DFT results

* tetragonal CuLaOS (#129): PBE0 unit cell volume 135.8 Å³, number of formula units Z 2, volume per atom 16.97 Å³